- hexagonal MgB2: r2SCAN resistivity rise at 300 K 0.64 % per K, resistivity at 77 K 0.083 μΩ cm, resistivity of 8nm wire along best of three axes at 300 K 18 μΩ cm, current weighted mean free path at 300 K 18 nm, Drude lifetime at 300 K 15 fs, electronic thermal conductivity by Wiedemann Franz at 300 K 110 W/(m K)
- AlB2-type ZrB2: r2SCAN resistivity rise at 300 K 0.52 % per K, resistivity at 77 K 0.25 μΩ cm, resistivity of 8nm wire along best of three axes at 300 K 29 μΩ cm, current weighted mean free path at 300 K 47 nm, Drude lifetime at 300 K 46 fs, electronic thermal conductivity by Wiedemann Franz at 300 K 140 W/(m K)
- Ti3W [Cmcm, no. 63]: PBEsol+SOC resistivity rise at 300 K 0.36 % per K, resistivity at 77 K 21 μΩ cm, resistivity of 8nm wire along best of three axes at 300 K 130 μΩ cm, current weighted mean free path at 300 K 1.0 nm, Drude lifetime at 300 K 3.1 fs, electronic thermal conductivity by Wiedemann Franz at 300 K 6.1 W/(m K)
- Ti3GeO [Cmcm]: r2SCAN resistivity rise at 300 K 0.41 % per K, resistivity at 77 K 4.4 μΩ cm, resistivity of 8nm wire along best of three axes at 300 K 53 μΩ cm, current weighted mean free path at 300 K 4.7 nm, Drude lifetime at 300 K 12 fs, electronic thermal conductivity by Wiedemann Franz at 300 K 15 W/(m K)